Simulation summary

HSE06 hybrid DFT predicts that the sodium manganese iron fluoride Na2MnFeF7 (Imma) has a theoretical electronic band gap of 2.06 eV. r2SCAN+rVV10 gives C24H28N4O14 (P1) a m_h at 15° to [100] of 8.7 m₀ and a m_h* (16° from b*) of 12 m₀. r2SCAN+U predicts that the indium gallium uranium chloride InGaUCl6 (P-31c) has a cell volume per atom of 33.9 Å³ per atom. DFT (PBEsol) predicts that ordered Mg0.5Zn0.5Te (P-4m2) (biaxial ε_∥ = +1%, (100) plane) has a cell volume per atom of 30.9 Å³ per atom. r2SCAN meta-GGA gives the zinc arsenide Zn6As5 (R-3c) a ⟨q_Bader⟩(Zn) of 0.55 e and a ⟨q_Bader⟩(As) of -0.66 e. HSE06+D3 gives the hafnium selenide HfSe2 (P-3m1) a theoretical electronic band gap of 0.81 eV. When it is measured, the band gap is 1.1 eV. r2SCAN meta-GGA predicts that PdBiSb (P213) has a Bader volume averaged over Pd sites of 20.5 Å³, a Bader volume averaged over Bi sites of 27.0 Å³ and a Bader volume averaged over Sb sites of 26.1 Å³. r2SCAN meta-GGA gives intermetallic Nb5CrRu4 (P4/mmm) a net magnetization of 0.05 μ_B/atom. r2SCAN meta-GGA gives Li3CuO2F2 (Cmmm) a conduction-band density-of-states effective mass of 11 m₀, a conduction-band effective DOS at 300 K of 8.8e+20 cm⁻³, a hole effective mass of 2.9 m₀, a DOS effective mass m*_DOS (holes) of 4.4 m₀, a valence-band effective DOS at 300 K of 2.3e+20 cm⁻³ and an energy separation ΔE to the next valence band of 0.55 eV. r2SCAN+U gives the copper chromium oxide CuCr3O8 (C2/m) a vibrational Helmholtz free energy at 50 K of 75 meV/atom, a vibrational Helmholtz free energy at 100 K of 74 meV/atom, a vibrational Helmholtz free energy at 200 K of 65 meV/atom, a vibrational Helmholtz free energy at 298 K of 50 meV/atom, a vibrational Helmholtz free energy at 600 K of -31 meV/atom and a vibrational Helmholtz free energy at 1000 K of -193 meV/atom. r2SCAN meta-GGA gives the (10-10) surface of yttrium platinum zinc silicide Y3PtZn3Si2 (P-62m) (17.6 Å thick) a near-Fermi-level density of states (DOS, window half-width ≈ 0.2 eV) of 0.380 states/eV per atom. r2SCAN meta-GGA predicts that intermetallic Sc4Fe3Al16 (P4/mmm) has a ⟨q_Bader⟩(Sc) of 1.37 e, a ⟨q_Bader⟩(Fe) of -3.53 e and a ⟨q_Bader⟩(Al) of 0.32 e. r2SCAN+rVV10 predicts that a neutral Se vacancy defect (Vac_Se) (site 3 of 4) in ordered W0.5Mo0.5Se2 (R3m) (24-atom cell, μ_i = μ_i(pure element)) has an energy of formation of 3.22 eV. r2SCAN shifted to the HSE06 gap gives BaSi2O5 (C2/c) a refractive index in the long-wavelength limit of 1.60, an electronic contribution to the dielectric constant of 2.57, a refractive index at 589 nm of 1.61, a long-wavelength birefringence of 0.022, a Δn at 589 nm of 0.022 and an Abbe number of 70. Experimentally, BaSi2O5 (sanbornite (β, orthorhombic), Pnma) has a refractive index of 1.617 (at 589 nm, single value for biaxial crystal). AMSET without the carriers' screening of phonons (r2SCAN's bands fitted to HSE06's, with spin-orbit coupling) gives the niobium cobalt germanide NbCoGe (F-43m) (temperature: 300, bands: hse06, carriers: holes, doping: 19) a Seebeck coefficient calculated with AMSET at 300 K and a hole concentration of 10¹⁹ cm⁻³ of 413 μV K⁻¹, a p-type PF_max (AMSET, 300 K) of 102.1 μW/(cm K²), a peak thermoelectric power factor (PF) for holes along the most favorable axis calculated with AMSET at 300 K of 102.1 μW/(cm K²), an AMSET p-type PF_best/PF_worst at 300 K and the optimal doping for the best axis of 1.0 and a ZT_max (p-type, T = 300 K, κ_ph assumed) of 1.24. r2SCAN meta-GGA gives GeSi64 (P-43m) a pressure coefficient dω/dp of the highest optical phonon of 5.6 cm-1/GPa, a mode Grüneisen parameter γ of the highest optical phonon of 1.06, a minimum of −∂ln ω_i/∂ln V over modes with ω_i ≥ 50 cm-1 of -1.5 and an incompressibility of 95 GPa.